* Ce3AgSiS7 (P63): DFT (r2SCAN) calculated smallest direct gap 0.92 eV
* BaLa2O4 (Fd-3m, #227): hybrid DFT (HSE06) calculated smallest direct gap 4.86 eV, calculated band gap with SOC 4.82 eV, calculated density 5.56 g/cm^3, energy relative to the most stable decomposition products -2 meV per atom
* LiBa4CuO4(CO3)2 (I-42m, #121): hybrid DFT (HSE06) calculated smallest direct gap 3.46 eV, calculated density 5.26 g/cm^3, energy relative to the most stable decomposition products -8 meV per atom
* ZnMn3Te4 (P-43m, #215): hybrid DFT (HSE06) calculated smallest direct gap 2.45 eV
* YVNi2Sn2 (Pmn21, #31): hybrid DFT (HSE06) calculated smallest direct gap 0.70 eV, calculated band gap with SOC 0.52 eV, calculated minimum direct band gap with spin-orbit coupling 0.70 eV
* YCuOS (P21): hybrid DFT (HSE06) calculated smallest direct gap 3.19 eV, calculated band gap with SOC 2.98 eV
* MgGe2O5 (P-1): hybrid DFT (HSE06) calculated smallest direct gap 4.74 eV, calculated band gap with SOC 4.66 eV
* orthoferrite YFeO3: r²SCAN+U calculated smallest direct gap 2.69 eV [expt.: band gap 2.6 eV]